DFT results

Crystal  Symmetry  measured  Theory  Result
tetragonal KNaLaNbO5  P4/nmm, tetragonal  -  r²SCAN  principal component of the electric field gradient at the potassium site 1.62 ×10²¹ V/m²; ηQ(K) 0.00; magnitude of CQ(K) 2.36 MHz; position of the highest-frequency peak in the potassium NQR spectrum 1.18 MHz; principal component of the electric field gradient at the sodium site 0.64 ×10²¹ V/m²; ηQ(Na) 0.00
tetragonal MgZr2Pd2  P4/mbm, tetragonal  -  r²SCAN  real part of the dielectric constant at a wavelength of 633 nm 1.1; imaginary part of the dielectric function at 633 nm 21
tetragonal Tb2MgGe2  P4/mbm, tetragonal  -  r²SCAN  real part of the dielectric constant at a wavelength of 633 nm 12; imaginary part of the dielectric function at 633 nm 18
LTT La2NiO4  -  La2NiO4 (Fmmm): density = 7.02 g/cm³ (powder, 298 K, from literature cell parameters, X-ray density)  r2SCAN+U  modulus of rigidity (G) 54.7 GPa; Young's modulus E 145 GPa; Poisson's ratio σ 0.32; crystal density 6.95 g/cc; hydrostatic bulk modulus 134 GPa; universal anisotropy index A^U 2.4
hexagonal TbHg3  P63/mmc, hexagonal  -  r²SCAN  bulk modulus 71 GPa
monoclinic Zr2Ta4In3C3  C2/c, monoclinic  -  r²SCAN  mean atomic volume 16 Å^3/atom
orthorhombic CsCuZnSe2  Cmme, orthorhombic  -  r2SCAN+rVV10  mean atomic volume 27 Å^3/atom
C11H14OS  P-1  -  r2SCAN+rVV10  mean C Bader volume 9.8 Å³; mean H Bader volume 6.4 Å³; mean O Bader volume 18.6 Å³; mean S Bader volume 26.8 Å³